Computed values

MgHfSb2F12 in P3 by rev-vdW-DF2 → unit-cell volume 253.6 Å³, number of formula units Z 1
monoclinic Fe3 Pt1 in P2/m by PET-OMat-S (machine-learned potential) → unit-cell volume (Z = 1) 52.05 Å³
triclinic Sr2RuC18H18Br2Cl4 in P-1 by r²SCAN+rVV10 → unit-cell volume (Z = 1) 525.6 Å³
orthorhombic C2 N2 Nb1 W3 in Pmm2 by r²SCAN → unit-cell volume 84.12 Å³, number of atoms in the cell 8
tetragonal Au1 In2 Pd2 in I4mm by PET-OMat-S (machine-learned potential) → unit-cell volume (Z = 2) 191.0 Å³
tetragonal Cs1 H2 S2 Tl1 in I4/m by r²SCAN+rVV10 → unit-cell volume (24 atoms) 560.4 Å³
monoclinic As1 Be1 Bi1 Mg1 O6 in P21/c by HSE06 → unit-cell volume (40 atoms) 463.2 Å³
monoclinic Bi1 Cl6 Cs2 In1 in C2/m by HSEsol → unit-cell volume 702.4 Å³, number of formula units Z 2, volume per atom 35.12 Å³
orthorhombic Al3 Pt5 in Cmmm by PBE → unit-cell volume 238.4 Å³, number of formula units Z 2
monoclinic Al3 Ir1 Rh2 in C2/m by PBEsol → unit-cell volume (24 atoms) 317.2 Å³
tetragonal Au2 Ba1 O2 in I41/amd by r²SCAN → unit-cell volume 382.8 Å³, number of atoms in the cell 20
FeNi6 in C2/m by EAM (force field) → unit-cell volume (Z = 2) 153.8 Å³
monoclinic Ni1 O8 Re2 in C2/m by r²SCAN+U+rVV10 → unit-cell volume (22 atoms) 312.8 Å³
CsRbNbVN4 in F-43m by PBEsol → unit-cell volume (Z = 4) 624.2 Å³
rhombohedral Al4 Co1 Ru2 in R-3m by r²SCAN → unit-cell volume (hexagonal axes) 296.4 Å³, number of formula units Z 3
defect chalcopyrite CdGa2Se4 in I-4 by LDA → unit-cell volume 338.7 Å³, number of atoms in the cell 14, volume per atom 24.19 Å³
La8LuIr in Cmcm by r²SCAN → unit-cell volume (40 atoms) 1397 Å³
orthorhombic Gd1 Pr1 S3 in Cmcm by PBE+U → unit-cell volume (Z = 4) 495.2 Å³
orthorhombic Mo1 N3 Y1 in Ama2 by HSE06 → unit-cell volume (20 atoms) 289.3 Å³
orthorhombic C4 Ca2 Hf3 O2 Zr1 in Pmma by r²SCAN → unit-cell volume 312.2 Å³, number of formula units Z 2
B-Ta2O5 in C2/c by MACE-MPA-0 (machine-learned potential) → unit-cell volume (28 atoms) 346.3 Å³
tetragonal Ca2 Mg5 Si3 in P4mm by r²SCAN → unit-cell volume 226.0 Å³, number of atoms in the cell 10, volume per atom 22.60 Å³
rhombohedral Ag1 Gd1 S2 in R-3m by r²SCAN → unit-cell volume (hexagonal axes) 260.4 Å³, number of atoms in the cell 12
Zr2Mo3Al in R-3m by PBEsol → unit-cell volume (hexagonal axes) 314.9 Å³, number of atoms in the cell 18, volume per atom 17.50 Å³
rhombohedral Be4 Ni5 Zn1 in R-3m by r²SCAN → unit-cell volume (hexagonal axes, Z = 3) 280.2 Å³, volume per atom 9.340 Å³
trigonal Cd1 Hg1 O6 Zn4 in P3m1 by r²SCAN → unit-cell volume 159.5 Å³, number of atoms in the cell 12, volume per atom 13.29 Å³
CdZn2Se3 in P3m1 by AM05+U → unit-cell volume 143.6 Å³, number of atoms in the cell 6
orthorhombic Au3 Ta1 in Pmmn by HSE06 → unit-cell volume (Z = 2) 137.3 Å³, volume per atom 17.17 Å³
Ge2HfSiO8 in Pmmm by PBEsol → unit-cell volume (12 atoms) 119.3 Å³, volume per atom 9.944 Å³
tetragonal Cu1 Ga1 La2 O6 in I4/m by r²SCAN → unit-cell volume (Z = 2) 233.4 Å³, volume per atom 11.67 Å³
ZrTa2MoB4 in Pmm2 by PET-MAD-S 1.6 (machine-learned potential) → unit-cell volume 91.85 Å³, number of formula units Z 1
EuGe2-type CaSi2 in P-3m1 by revPBE → unit-cell volume 65.83 Å³, number of formula units Z 1